Calculated properties

DFT-PBEsol run on As2Ga3Sb in #10 finished: unit cell volume (12 atoms) = 242.7 Å³